* Al5N2As3 (R3m, No. 160): DFT-r2SCAN unit cell volume (hexagonal axes, Z = 3) 521.7 Å³, volume per atom 17.39 Å³
* Ga7N3As3Sb (R3m, No. 160): DFT (LDA) unit cell volume (hexagonal axes, 42 atoms) 752.9 Å³
* In4Al2PSb5 (P3m1): DFT (LDA) unit cell volume 364.4 Å³, number of atoms in the cell 12, volume per atom 30.37 Å³
* Ba2SiTe2Se2 (P21/m, No. 11): r2SCAN+rVV10 unit cell volume 465.4 Å³, number of formula units Z 2
* Zr2Ni2Au (P4/mbm, No. 127): DFT-PBEsol unit cell volume (10 atoms) 158.9 Å³, volume per atom 15.89 Å³
* Ga2SeS (R3m, No. 160): rev-vdW-DF2 unit cell volume (hexagonal axes) 279.2 Å³, number of formula units Z 3
* Mg2SnSiN4 (I-4): PET-OMat-S+D3(BJ) (machine-learned potential) unit cell volume 195.3 Å³, number of formula units Z 2
* CuZnO2 (R3m, No. 160): DFT-PBEsol unit cell volume (hexagonal axes, 12 atoms) 137.9 Å³
* La3Rh9B2As (P-3m1): DFT-r2SCAN unit cell volume 249.7 Å³, number of atoms in the cell 15
* CaAg2GeS4 (I222, No. 23): DFT-r2SCAN unit cell volume (16 atoms) 350.3 Å³, volume per atom 21.89 Å³
* YIrW3O12 (R-3, No. 148): DFT-r2SCAN unit cell volume (hexagonal axes, 102 atoms) 2006 Å³
* Tl6HgTcP8O16F16 (C2/m, No. 12): r2SCAN+rVV10 unit cell volume 1551 Å³, number of atoms in the cell 96